Calculated properties

According to r2SCAN, the point defect Zn_Ni (site 2 of 2) in Ni4MgS8 (space group R-3m) (1 out of 8) (remark: doubtful: it includes the strain energy of another functional's geometry) has a ΔE_sub of -0.61 eV.

At the r2SCAN level, InRh2Ce2 (space group P4/mbm) shows a crystallographic density Dx of 9.25 g/cm^3, a crystal binding energy relative to isolated atoms of 5.06 eV per atom and a density of states at the Fermi energy of 1.33 per eV per atom.

At the r2SCAN+rVV10 level, HgIF (space group P4/nmm) shows an atomic volume of 29.0 Å^3/atom.

At the LDA level, ZnSc3C (space group Pm-3m) shows an enthalpy of formation of -0.45 eV per atom.

At the r2SCAN level, Ni2RuAl2 (space group I4/mmm) shows a crystallographic density Dx of 7.43 g/cm^3, a crystal binding energy relative to isolated atoms of 5.09 eV per atom and a density of states at the Fermi energy of 0.592 per eV per atom.

At the r2SCAN level, MoZrP (space group Pnma) shows a crystallographic density Dx of 7.51 g/cm^3, a decomposition energy ΔEd (compound minus competing phases) of 79 meV atom⁻¹, a crystal binding energy relative to isolated atoms of 5.90 eV per atom and a density of states at the Fermi energy of 0.74 per eV per atom.

According to HSE06, Cs2HfI6 (space group Fm-3m) has a calculated minimum direct band gap of 3.02 eV.

At the vdW-DF-C09 level, ordered Ta0.5Nb0.5WS4 (space group P-6m2) shows a calculated band gap of 0.00 eV.

At the r2SCAN level, AlMgTh (space group I4/mmm) (spin polarisation off) shows a shear elastic modulus of 40 GPa and a Young's modulus (Y) of 100 GPa.

According to PBE+U, UMnCd2O6 (space group C2/c) has a crystallographic density Dx of 6.90 g/cm^3.

According to r2SCAN+rVV10, cubic TaKO3 has a Poisson's ratio νH in the Hill approximation of 0.237, a polycrystalline P-wave velocity of 7.518 km s⁻¹, a polycrystalline transverse sound velocity of 4.412 km s⁻¹ and a Debye temperature ΘD from the average sound velocity of 624.4 K. In experiments on it, the Poisson's ratio is 0.27 and the Debye temperature is 311 K (single crystal).

According to r2SCAN, Pb6B10O21 (space group P-1) has a hole effective mass in the heaviest direction of 14.65 m₀, an energy separation to the next band at the valence band maximum of 0.36 eV, a smallest splitting between the lowest and next conduction bands near the conduction band minimum of 0.53 eV, a closest approach in energy of the top valence band to the next lower band around the VBM of 0.24 eV, a magnitude of the exchange splitting of the conduction band edge of 0.00 eV and a magnitude of the exchange splitting of the valence band edge of 0.00 eV.

According to PW91, Cd4SSeTe2 (space group Pm) (at 1 GPa) (remark: doubtful: the gap is so narrow that the bands may be crossed or inverted) has a calculated minimum direct band gap of 0.086 eV.

At the r2SCAN+rVV10 level, ordered Hg0.5Cd0.5 (space group P4/mmm) shows a crystallographic density Dx of 11.62 g/cm^3, a decomposition energy ΔEd (compound minus competing phases) of 8 meV atom⁻¹, a crystal binding energy relative to isolated atoms of 1.04 eV per atom and a density of states at the Fermi energy of 0.30 per eV per atom.

At the r2SCAN with independent particles and HSE06's gap, at long wavelengths level, claudetite II (As2O3) (space group P2_1/c) shows a long-wavelength birefringence in the independent-particle approximation of 0.061 and a static refractive index in the independent-particle approximation of 1.90. In the lab, As2O3 (P21/c) shows a size of the birefringence of 0.14 (claudetite, greatest minus least index) and a refractive index of 1.92 (claudetite, at 589 nm, anisotropic crystal).

According to r2SCAN+rVV10 with independent particles and HSE06's gap, AlPSe4 (space group I222) has an IPA optical dielectric constant of 5.38, a polarization anisotropy of the absorption onset of 0.36 eV, a maximum theoretical power conversion efficiency (PCE) of a solar absorber layer 500 nm thick of 5.8 % and an absorption coefficient at 589 nm of 0.00 per μm.

According to PBEsol, Ca2PI (space group R-3m) has a lowest zone-centre optic mode frequency (negative when imaginary) of 70.63 cm^-1, a directionally averaged lattice thermal conductivity κL at 300 K of 2.490 W/mK, a lattice thermal conductivity perpendicular to the c axis at 300 K of 2.888 W/mK, a c-axis κ_lat at 300 K of 1.692 W/mK and a mean phonon thermal conductivity κph at 300 K, excluding phonon-isotope scattering of 2.499 W/mK.

At the r2SCAN+D4 level, Hg2AsI (space group Pmma) shows a total magnetic moment per atom of 0.00 μB per atom.

At the PBEsol level, hexagonal Na3Sb (space group P6_3/mmc) (+2% equibiaxial strain in (0001)) shows a me* of 0.06 m₀.

At the r2SCAN level, BeNiTa4H (space group I222) shows a calculated band gap of 0.00 eV.

According to r2SCAN, Cu2Na (space group P6/mmm) has a Debye temperature ΘD from the average sound velocity of 235.3 K.

At the HSE06 level, a freestanding sheet of GeSSe (space group P3m1) (thickness of 2 layers) shows a calculated band gap of 0.50 eV.

According to r2SCAN, Re2Ta (space group P-3m1) has an atomic volume of 15.7 Å^3/atom.

According to r2SCAN+U, Al5CrO6(OH)6 (space group Cm) (remark: the magnetic order is undecided) has a largest atom-resolved magnetic moment of 2.39 μB, a saturation magnetization of 0.18 T and a ferromagnetic stabilization energy relative to the lowest competing magnetic order of 0.0 meV per magnetic atom.

According to PBEsol on HSE06 bands + SOC, ZnTe (under uniaxial strain of +3% in the [111] direction) has an electron mobility averaged over all directions at 300 K of 1353 cm2/V·s, a μn (∥ stress, 300 K) of 1419 cm2/V·s, a μn (⊥ stress, avg., 300 K) of 1319 cm2/V·s, a μh (300 K, directional average) of 255.8 cm2/V·s, a μh along the stress axis at 300 K of 101.4 cm2/V·s and a mean hole mobility transverse to the applied stress at 300 K of 333.0 cm2/V·s. As measured, unstrained ZnTe (zinc blende, F-43m) has a hole mobility of 100 cm²/(V s) (approximate). As measured, unstrained ZnTe (zincblende, F-43m) has an electron mobility of 340 cm²/(V s) (300 K, intrinsic).

According to LDA, Nb7MoN8 (space group P2/m) has a N(E) within ~0.4 eV of EF of 0.485 states/eV per atom.

At the PBE level, Mn3Si (space group Fm-3m) shows a crystallographic density Dx of 7.13 g/cm^3, a decomposition energy ΔEd (compound minus competing phases) of -48 meV atom⁻¹, a crystal binding energy relative to isolated atoms of 4.37 eV per atom and a density of states at the Fermi energy of 0.68 per eV per atom. Measurements on it find a density of 6.72 g/cm³.

At the r2SCAN+rVV10 level, IrSi3As3 (space group Cm) shows an enthalpy of formation of -0.35 eV per atom.

At the r2SCAN level, Heusler AlPd2Sc (space group Fm-3m) shows a N(E) within ~0.2 eV of EF of 0.448 states/eV per atom and an average Fermi velocity of 6.727 10⁵ m/s.

According to SevenNet-0 (machine-learned potential), Al2RuNb (space group I-4m2) (remark: without LO-TO splitting) has a top zone-centre optical mode of 294 cm^-1.

According to r2SCAN, Cd4AsSe2Cl (space group Pmn21) has a total magnetic moment per atom of 0.00 μB per atom.

According to TPSS, BP (space group P-6m2) has a N(E) within ~0.2 eV of EF of 0.298 states/eV per atom and an average Fermi velocity of 14.49 10⁵ m/s.